## Y2OI3 (C2/m)
r²SCAN+rVV10 results
second-order elastic constant C44: 10.7 GPa
second-order elastic constant C55: 7.3 GPa
second-order elastic constant C66: 9.2 GPa
second-order elastic constant C15: 0.7 GPa
second-order elastic constant C25: -0.9 GPa
second-order elastic constant C35: -1.5 GPa

## Au4Ba3In4 (Immm)
r²SCAN results
second-order elastic constant C11: 88.5 GPa
second-order elastic constant C12: 49.2 GPa
second-order elastic constant C13: 33.2 GPa
second-order elastic constant C22: 69.7 GPa
second-order elastic constant C23: 32.2 GPa
second-order elastic constant C33: 73.3 GPa

## Rh3ZnB (P63/mmc)
r²SCAN results
second-order elastic constant C11: 300 GPa
second-order elastic constant C12: 193 GPa
second-order elastic constant C13: 166 GPa
second-order elastic constant C33: 228 GPa
second-order elastic constant C44: 31.0 GPa

## AsF7Sr (P-1)
r²SCAN results
second-order elastic constant C24: 1.6 GPa
second-order elastic constant C25: 1.1 GPa
second-order elastic constant C26: 5.2 GPa
second-order elastic constant C34: -1.1 GPa
second-order elastic constant C35: -7.9 GPa
second-order elastic constant C36: 1.5 GPa

## Heusler GaNi2Sc
r²SCAN results
second-order elastic constant C11: 195 GPa
second-order elastic constant C12: 123 GPa
second-order elastic constant C44: 76.5 GPa

## AgAsO5Pd (C2/c)
r²SCAN results
second-order elastic constant C46: 13.0 GPa

## AgAuS2 (C2/m)
r²SCAN+rVV10 results
second-order elastic constant C44: 32.2 GPa
second-order elastic constant C55: 11.9 GPa
second-order elastic constant C66: 5.4 GPa
second-order elastic constant C15: -11.6 GPa
second-order elastic constant C25: 6.1 GPa
second-order elastic constant C35: 1.1 GPa

## Ga2Zr (Imma)
r²SCAN results
second-order elastic constant C11: 227 GPa
second-order elastic constant C12: 77.2 GPa
second-order elastic constant C13: 70.1 GPa
second-order elastic constant C22: 232 GPa
second-order elastic constant C23: 64.8 GPa
second-order elastic constant C33: 194 GPa

## BiSiTe3 (R-3)
r²SCAN+rVV10 results
second-order elastic constant C11: 62.9 GPa
second-order elastic constant C12: 20.2 GPa
second-order elastic constant C13: 11.5 GPa
second-order elastic constant C33: 24.7 GPa
second-order elastic constant C44: 10.1 GPa
second-order elastic constant C14: -0.1 GPa

## CoO8S2Sn (P-1)
r²SCAN+U results
second-order elastic constant C45: -7.9 GPa
second-order elastic constant C46: 4.0 GPa
second-order elastic constant C56: 0.6 GPa

## AuBa2P2 (C2/m)
r²SCAN+rVV10 results
second-order elastic constant C46: 1.9 GPa

## InSnTi4 (C2/m)
r²SCAN results
second-order elastic constant C44: 92.2 GPa
second-order elastic constant C55: 73.2 GPa
second-order elastic constant C66: 90.8 GPa
second-order elastic constant C15: -31.2 GPa
second-order elastic constant C25: -8.7 GPa
second-order elastic constant C35: 39.2 GPa

## AsBO3 (P-1)
r²SCAN+rVV10 results
second-order elastic constant C45: 7.5 GPa
second-order elastic constant C46: -0.8 GPa
second-order elastic constant C56: 1.7 GPa

## CMg2NZr4 (P-3m1)
r²SCAN results
second-order elastic constant C11: 225 GPa
second-order elastic constant C12: 68.5 GPa
second-order elastic constant C13: 37.1 GPa
second-order elastic constant C33: 177 GPa
second-order elastic constant C44: 29.7 GPa
second-order elastic constant C14: 4.7 GPa

## Sb8Sc3Y5 (R-3m)
r²SCAN+rVV10 results
second-order elastic constant C11: 119 GPa
second-order elastic constant C12: 35.0 GPa
second-order elastic constant C13: 49.0 GPa
second-order elastic constant C33: 105 GPa
second-order elastic constant C44: 55.5 GPa
second-order elastic constant C14: -19.8 GPa

## Pb3TiO5 (P21)
r²SCAN results
second-order elastic constant C11: 50.8 GPa
second-order elastic constant C12: 17.5 GPa
second-order elastic constant C13: 6.7 GPa
second-order elastic constant C22: 42.0 GPa
second-order elastic constant C23: 12.1 GPa
second-order elastic constant C33: 62.1 GPa

## AuSSe2Y4 (P2/m)
r²SCAN results
second-order elastic constant C11: 121 GPa
second-order elastic constant C12: 42.7 GPa
second-order elastic constant C13: 57.0 GPa
second-order elastic constant C22: 132 GPa
second-order elastic constant C23: 62.0 GPa
second-order elastic constant C33: 110 GPa

## Na2Nb4O11 (Cc)
r²SCAN results
second-order elastic constant C44: 79.4 GPa
second-order elastic constant C55: 56.0 GPa
second-order elastic constant C66: 23.9 GPa
second-order elastic constant C15: -13.7 GPa
second-order elastic constant C25: -10.0 GPa
second-order elastic constant C35: -17.9 GPa

## ZnSb4(NH3)6S7 (P-1)
r²SCAN+rVV10 results
second-order elastic constant C45: 0.5 GPa
second-order elastic constant C46: -1.6 GPa
second-order elastic constant C56: 0.8 GPa

## FeMn2O5 (Cmcm)
r²SCAN+U results
second-order elastic constant C11: 243 GPa
second-order elastic constant C12: 137 GPa
second-order elastic constant C13: 108 GPa
second-order elastic constant C22: 239 GPa
second-order elastic constant C23: 101 GPa
second-order elastic constant C33: 335 GPa

## Li2Sn(OH)6 (lithium hexahydroxostannate) (P21/c)
r²SCAN results
second-order elastic constant C11: 99.3 GPa
second-order elastic constant C12: 20.6 GPa
second-order elastic constant C13: 33.3 GPa
second-order elastic constant C22: 68.3 GPa
second-order elastic constant C23: 34.7 GPa
second-order elastic constant C33: 80.4 GPa

## K2MnSe2 (Ibam)
r²SCAN+rVV10 results
second-order elastic constant C11: 36.4 GPa
second-order elastic constant C12: 21.6 GPa
second-order elastic constant C13: 17.3 GPa
second-order elastic constant C22: 46.8 GPa
second-order elastic constant C23: 10.1 GPa
second-order elastic constant C33: 53.9 GPa

## Ni3O6Pt (R3)
r²SCAN+U results
second-order elastic constant C15: 6.7 GPa

## NiO6ScSr3 (C2/c)
r²SCAN+U results
second-order elastic constant C11: 227 GPa
second-order elastic constant C12: 72.8 GPa
second-order elastic constant C13: 88.8 GPa
second-order elastic constant C22: 211 GPa
second-order elastic constant C23: 61.4 GPa
second-order elastic constant C33: 218 GPa